Computed values

compound, space group, case, functional, remark, result
Hf2O9Pb3Sn, "P3m1, trigonal", "N replacing O (NO) (site 2 of 3), 1 in 18", LAK, -, net spin moment of the cell 1 μB; largest spin moment on one atom 0.551 μB
MgZnO2, P3m1, electrons, r2SCAN + spin-orbit coupling, -, highest power factor over relaxation time (300 K) 2.2 ×10¹⁰ W/(m K² s); highest power factor over relaxation time (600 K) 6.0 ×10¹⁰ W/(m K² s); highest power factor over relaxation time (900 K) 11 ×10¹⁰ W/(m K² s)
MoPd4, "I4/m, tetragonal", "+3% biaxial strain in the (001) plane, other dimensions held", WC, -, density of states within about 0.2 eV of the Fermi level 0.874 states/eV per atom
CNSc6Zn2, "Fm-3m, cubic", -, r²SCAN, -, magnetisation 0.066 T; spin polarisation at Fermi level -78 %
KMo(SO4)2, P-3, -, r2SCAN+U, -, magnetisation 0.21 T
In3N3Ti4Zr2, "C2/c, monoclinic", -, r²SCAN, -, formation energy -1.20 eV/atom
Al4Au8Ca, "I4/mmm, tetragonal", -, r²SCAN, -, mean Bader basin volume (Ca) 12.8 Å³; mean Bader basin volume (Au) 23.8 Å³; mean Bader basin volume (Al) 6.8 Å³
CdPtW, "P4/nmm, tetragonal", +3% biaxial strain in the (001) plane, GGA-PBEsol, -, "density of states within about 0.2 eV of the Fermi level 0.555 states/eV per atom; energy relative to the unstrained cell 31.43 meV/atom; mean in-plane stress, positive in tension 8.807 GPa"
Na3Pa2NbN6, C2/m, -, r2SCAN shifted to the HSE06 gap, -, calculated onset above band gap 0.53 eV; onset of direct absorption at 10 per μm 3.09 eV; direct absorption at 589 nm 0.00 per μm; efficiency of an ideal solar cell 0.5 μm thick by direct absorption 6.0 %
AsBrCaSr, "R3m, rhombohedral", -, r²SCAN, -, mean electron effective mass 0.45 m_e
BaCaMnTe3, "Cmcm, orthorhombic", "(001) face, top layer half a plane of Ca, then Te, from the bulk band edges", HSE, -, surface ionization energy 4.70 eV
GaInN4Sc2, "Ima2, orthorhombic", at 7.5 GPa, GGA-PBEsol, -, volume 13.1 Å³/atom
B4TiZr, "P6/mmm, hexagonal", -, r²SCAN, -, states at the Fermi level 0.11 per eV per atom
amorphous Al39Sn36In25 oxide, -, -, r2SCAN+rVV10, a learned potential made the glass, density 5.524 g/cm³; Young's modulus 124.636 GPa; mean coordination of the cations 5.280; mean bond length 1.998 Å; formation energy -2.284 eV/atom
AuO2Rh, "P63/mmc, hexagonal", at 300 K, r²SCAN, -, cubic forces at classical thermal displacements percent of harmonic 14; four phonon percent of heat carrying phonons scattering 11; tunnelling percent of conductivity 0.00
Al2GeMgN4, "I-42m, tetragonal", at 300 K, r²SCAN, -, frequency below which heat is carried in 100 nm grains (50%) 176 cm-1; frequency below which heat is carried in 100 nm grains (90%) 389 cm-1